First-principles data

Q: What does r²SCAN shifted to the HSE06 gap give for NaPrS₂ (space group R3̄m)?
A: The RI (long-wavelength limit) is 2.24, the optical permittivity ε_opt is 5.00, the 589 nm refractive index is 2.36, the Δn (long-wavelength limit) is 0.123, the birefringence Δn at 589 nm is 0.151 and the Abbe coefficient is 13.

Q: What does r²SCAN+rVV10 give for BaTe₃ (100) [P4̄2₁m] on top of AlP (110) [F4̄3m]?
A: The work of interfacial separation is 0.50 J m⁻², the shortest interatomic distance across the interface is 2.63 angstrom and the interface dipole is -0.17 eV.

Task: estimate the r²SCAN+D3 result for 3R-NbSe₂ (space group R3m) (remark: the magnetic order is undecided).
Answer: maximum local magnetic moment 0.54 Bohr magnetons, saturation magnetic polarisation J_s 0.15 T, magnitude of the spin polarization at the Fermi level 71 % and min(E_non-FM) − E_FM 1 meV per magnetic atom

Task: estimate the DFT (r2SCAN) result for Ta₃Rh₇ (space group C2/m).
Answer: calculated band-gap energy (incl. SOC) 0.00 eV

Task: estimate the DFT (r2SCAN) result for F on the O site (F_O) in a-In₂O₃ (site-averaged, E_F at the VBM, chemical potentials referenced to molecular F₂ and O₂) (remark: the same calculation in HSE06 failed its lab check; a learned potential made the glass).
Answer: E_f (q = +1) -2.65 eV

Task: estimate the DD-RSH-CAM result for Dy₂O₃ (space group Ia3̄) (remark: 4f levels left out).
Answer: calculated band gap 6.89 eV
In the lab, it shows a band gap of 5.0 eV.

Q: What does r²SCAN+rVV10 with HSE06 band edges give for RuB₂ (100) [Pmmn] on top of CuNbO₃ (021) [C2/m] (remark: this method failed a lab check: a barrier's change between two metals on one substrate)?
A: The electron Schottky barrier is 0.61 eV and the hole Schottky barrier is 1.63 eV.

Task: estimate the hybrid DFT (HSE06) result for a pair made of P on the Si site and interstitial C (P_Si–Cᵢ) in 4H-SiC.
Answer: binding energy (p-type limit, E_F = E_v, energy released on pairing) -1.21 eV, binding energy (E_F = E_v + E_g/2, energy released on pairing) 0.41 eV, binding energy (n-type limit, E_F = E_c, energy released on pairing) 2.08 eV and binding energy (neutral defects, energy released on pairing) 1.98 eV

Task: estimate the r²SCAN with HSE06 band edges result for S on P's site in 2-MnP4 (space group P-1) (site 2i at 0.24 0.83 0.12, in the growth that favours it most).
Answer: formation energy E_f of the defect with charge 0 for a Fermi level at the top of the valence band 1.12 eV and formation energy E_f of the defect with charge -1 for a Fermi level at the top of the valence band 2.63 eV

Q: What does DFT (r2SCAN) give for Sr₂Cu₃O₅ (space group Cmmm)?
A: The square root of the per-axis mean-square displacement (MSD) of Sr at 298 K is 0.076 angstrom, the square root of the per-axis mean-square displacement (MSD) of Cu at 298 K is 0.075 angstrom and the square root of the per-axis mean-square displacement (MSD) of O at 298 K is 0.088 angstrom.

Task: estimate the DFT (r2SCAN) result for CaMg₂WO₆ (space group R3).
Answer: compression modulus 134 GPa

Task: estimate the DFT (r2SCAN) result for Ag₃Sb₄F₂₄ (space group I4̄3d).
Answer: g(E_F) 0.38 per eV per atom

Task: estimate the hybrid DFT (HSE06) result for Cs₃NaTe₄ (space group Immm) (uniaxial ε_[001] = +1.6%, ε_⊥ = 0).
Answer: calculated band gap 1.08 eV

Q: What does DFT (r2SCAN) give for BaPd(PO₄)₂ (space group C2/m)?
A: The rate of change of the band gap with pressure is 13.9 meV/GPa, the calculated band gap volume deformation potential is -0.88 eV, the calculated V(∂E_g^dir/∂V) is -1.09 eV and the incompressibility K is 63.6 GPa.

Q: What does DFT (r2SCAN) give for Ir3Si5 (space group P21/c)?
A: The elastic tensor component C46 is -17.7 GPa.

Q: What does hybrid DFT (HSE06) give for Ag₂MgSiSe₄ (space group Pc)?
A: The calculated E_g^dir is 2.37 eV, the calculated band-gap energy (incl. SOC) is 2.29 eV, the calculated density is 4.77 g cm⁻³ and the decomposition energy ΔE_d (compound minus competing phases) is -4 meV per atom.

Q: What does DFT (r2SCAN) give for La₂ZnPdO₆ (space group R3̄)?
A: The ΔE_hull is 9 meV per atom, the crystal binding energy relative to isolated atoms is 5.46 eV per atom and the calculated density is 7.33 g cm⁻³.

Task: estimate the DFT (r2SCAN) result for Ca₂InSi₂ (space group Cmmm).
Answer: shear modulus 33.7 GPa, Young's modulus 82.1 GPa, Poisson's ratio (μ) 0.22, calculated density 3.48 g cm⁻³, incompressibility K 47.5 GPa and A_U 0.43

Task: estimate the DFT (r2SCAN) result for Mo₅B₃ (space group I4/mcm).
Answer: mean on-site interatomic force constant (IFC) for Mo 257 N/m and mean on-site interatomic force constant (IFC) for B 170 N/m

Task: estimate the r²SCAN+D3(BJ) result for Zr on the Hf site (Zr_Hf) (site 3 of 3) in Hf₅Ti₂C₇ (space group P1̄) (1 in every 10 substituted).
Answer: substitution energy 0.19 eV

Task: estimate the DFT (r2SCAN) result for K5Tl3O (space group Cmcm).
Answer: electron effective mass m_n* (density of states) 0.82 m_0, N_C (300 K) 1.8e+19 cm⁻³, E_CB2 − E_CB1 0.26 eV, hole effective mass m_p* 0.70 m_0, m_h* (DOS) 3.5 m_0 and effective density of states for holes at T = 300 K 1.7e+20 cm⁻³

Task: estimate the DFT (LDA) result for Zn₂InSb₂ (space group Fmm2).
Answer: average DOS within approximately ±0.2 eV of the Fermi level 0.328 states/eV per atom

Task: estimate the r²SCAN+rVV10 result for 3R-MoSeS (space group R3m) (at T = 300 K).
Answer: phonon frequency at 50% of cumulative κ_lat (grain size 100 nm) 100 cm⁻¹ and phonon frequency at 90% of cumulative κ_lat (grain size 100 nm) 159 cm⁻¹

Task: estimate the DFT (PBEsol) result for Ag₄CuNiAl₂Te₈ (space group C2).
Answer: ΔE_f -0.11 eV per atom